Simulation summary

Within r²SCAN+U, orthorhombic Sr4FeNbO8 (No. 65) is found to have a ΔE_hull of 0.0 meV/atom and a density ρ of 5.26 g/cm³. orthorhombic La5Sb2Te2 (No. 64) was studied in r²SCAN+rVV10, where its antimony electric field gradient (Vzz) equals -5.34 ×10²¹ V/m², its Sb-site field-gradient asymmetry parameter equals 0.15, its absolute value of the nuclear quadrupole coupling constant of antimony equals 70.0 MHz, its frequency of the uppermost Sb NQR line equals 20.9 MHz, its tellurium electric field gradient (Vzz) equals -4.34 ×10²¹ V/m² and its Te-site field-gradient asymmetry parameter equals 0.27. Within r²SCAN+rVV10, orthorhombic Cs2MgZnAs2 (No. 72) is found to have a Cs 5p PDOS per atom integrated over occupied states of 5.9, a Cs 5p-band center vs. VBM (occupied states) of -9.64 eV, a Zn 3d PDOS per atom integrated over occupied states of 10, a Zn 3d-band center vs. VBM (occupied states) of -6.67 eV, an As 4s PDOS per atom integrated over occupied states of 1.8 and an As 4s-band center vs. VBM (occupied states) of -9.98 eV. monoclinic CsRbCd2Al2Te6 (No. 15) was studied in DFT-r2SCAN, where its enthalpy of formation equals -0.85 eV/atom. Within DFT-r2SCAN, cubic rubidium hexafluorogermanate is found to have a ΔE_hull of 0.0 meV/atom, an atomization energy per atom of 4.18 eV/atom and a density ρ of 3.86 g/cm³. tetragonal Sr2Pt3InGa4 (No. 115) was studied in DFT-r2SCAN, where its Pt–Ga nearest-neighbor distance equals 2.52 Å, its In–Ga nearest-neighbor distance equals 2.69 Å and its Sr–Ga nearest-neighbor distance equals 3.32 Å. Within DFT-r2SCAN, Sr4Ge3Si (Pmm2) is found to have a B0 of 43 GPa. Within DFT-PBEsol, Ni6Al5Si (Cmmm) (remark: without LO-TO splitting) is found to have a highest phonon wavenumber at q = 0 (without LO–TO splitting) of 374 cm^-1. defect chalcopyrite mercury indium selenide was studied in HSE06 with spin–orbit coupling, where its relaxation-time-normalized electrical conductivity of the undoped crystal at 900 K equals 0.0011 ×10¹⁸ per Ω m s. Within r²SCAN+rVV10, monoclinic Y2O2IBr (No. 12) is found to have an orientationally averaged effective hole mass (harmonic average) of 0.793 m0 and a ΔH_mix relative to YOBr (R-3m) and YOI (R-3m) of -3.115 meV/atom. AcScTeO6 (P312) was studied in DFT-r2SCAN, where its ΔE_hull equals 0.0 meV/atom, its atomization energy per atom equals 5.72 eV/atom, its density ρ equals 6.20 g/cm³ and its SOC-corrected formation energy equals -2.722 eV/atom. C12H12N2S2 (P21/c) was studied in r²SCAN+rVV10, where its electron effective mass along [010] equals 1.9 m0, its me* along a equals 2.3 m0 and its effective electron mass along c* equals 45 m0.